Computed values

formula; symmetry; method; remark; total magnetic moment [μB per formula unit]
Ni₉Pt₂Co; P-3m1; DFT (r2SCAN); another spin order may be lower; 9.77
SnSrBa₂N; R-3m; r2SCAN+rVV10; -; 0.00
Co₂MnSe₆; C2/m; DFT-LDA; other calculations of this phase find no net moment; 2.82
MoLaO₄Br; Pc; DFT (r2SCAN); -; 0.00
Co₂Mn₉Ho₃B₄; P6/mmm; DFT (r2SCAN); 4f moments left out; 26.29
Ca₃Sr₂SF₈; P-3m1; DFT (r2SCAN); -; 0.00
InK₃F₆; R-3; DFT (r2SCAN); -; 0.00
CsCuIn2S4; I-4m2; DFT (r2SCAN); -; 0.00